Simulation summary

We ran DFT (r2SCAN) on the indium phosphide(110) surface and found that its surface ionisation energy is 5.39 eV. When it is measured, the surface ionisation energy is 5.77 eV (single crystal, (110) face, 1x1 surface).

We ran hybrid DFT (HSE06) on the Cr1 S3 Th1(001) surface in Pnma, orthorhombic (S-terminated, with 2 Cr beneath, from the bulk band edges) and found that its surface ionisation energy is 4.71 eV.